Computed values

Crystal  Space group  Theory  Remark  Result
La1 Ni1 Rh1 Sb1 Sn1  P4/nmm, no. 129  BEEF-vdW  -  cell volume V 212.8 Å³; number of formula units Z 2
Br4 Fe3 O4 Sb2  Cmce, no. 64  r²SCAN+rVV10  -  cell volume V 1108 Å³; number of formula units Z 4; volume per atom 21.30 Å³
H1 N1 Sr1  Cmcm, no. 63  MACE-MPA-0 (machine-learned potential)  -  cell volume V (12 atoms) 183.5 Å³; volume per atom 15.29 Å³
RhHgCd  P4/mmm  r²SCAN  -  cell volume V (Z = 2) 125.9 Å³
Ga1 Hg1 Sb1 Te1  R3m, no. 160  r²SCAN+rVV10  -  cell volume V (hexagonal axes) 376.1 Å³; number of formula units Z 3
Fe4 Ge2 Hf1 Si2 Zr3  Pmm2, no. 25  r²SCAN  -  cell volume V (12 atoms) 190.7 Å³; volume per atom 15.89 Å³
B1 Ga1 V2  P63/mmc, no. 194  GGA-PBEsol  -  cell volume V (8 atoms) 97.21 Å³
ordered GeTe0.25Se1.75  P3m1, no. 156  MACE-MPA-0 (machine-learned potential)  -  cell volume V 298.3 Å³; number of atoms in the cell 12; volume per atom 24.85 Å³
As2 Au2 Ba1 Mg1  P-3m1, no. 164  GGA-PBEsol  -  cell volume V (6 atoms) 133.3 Å³; volume per atom 22.22 Å³
Hf3 N4  I-43d, no. 220  PET-MAD-S 1.6 (machine-learned potential)  -  cell volume V 433.1 Å³; number of atoms in the cell 28
As1 In4 N1 P2  Cm, no. 8  HSE  -  cell volume V 374.0 Å³; number of formula units Z 2
Ge1 Mo2 Nb2 Si7  P4mm, no. 99  r²SCAN  -  cell volume V 170.1 Å³; number of formula units Z 1
In1 O6 Ru1 Zn2  C2/c, no. 15  r²SCAN  -  cell volume V (Z = 4) 475.6 Å³
Be3CrO5H  P-3m1  r²SCAN+rVV10  -  cell volume V (20 atoms) 147.4 Å³; volume per atom 7.370 Å³
Cl4 Fr1 K3  Cmmm, no. 65  r²SCAN+SOC  -  cell volume V (16 atoms) 558.7 Å³; volume per atom 34.92 Å³
Pd3AgO6  Cmmm  MACE-MPA-0 (machine-learned potential)  -  cell volume V 240.0 Å³; number of atoms in the cell 20
Nb1 Ru2 Ti1  C2/m, no. 12  GAM  -  cell volume V 122.2 Å³; number of atoms in the cell 8; volume per atom 15.28 Å³
magnesite (MgCO3)  -  r²SCAN+D4  -  cell volume V (hexagonal axes, Z = 6) 274.7 Å³
Cr1 F6 Li3  R-3, no. 148  r²SCAN+U  -  cell volume V (hexagonal axes) 611.4 Å³; number of atoms in the cell 60
Ag1 Au1 Sb2  Cmmm, no. 65  DFT-LDA  -  cell volume V 172.3 Å³; number of formula units Z 2; volume per atom 21.53 Å³
Ba2 Cu2 La1 O8 Ta1  P4/mmm, no. 123  GGA-PBEsol  -  cell volume V 186.2 Å³; number of atoms in the cell 14
Ag1 Cu2 Ni9  C2/m, no. 12  HSE  doubtful  cell volume V 286.6 Å³; number of atoms in the cell 24; volume per atom 11.94 Å³
N3 W1 Y1  Cmcm, no. 63  PET-OMAD-S+D3(BJ) (machine-learned potential)  -  cell volume V 261.7 Å³; number of atoms in the cell 20
bcc Fe  -  CHGNet 0.3.0 (machine-learned potential)  -  cell volume V 23.08 Å³; number of atoms in the cell 2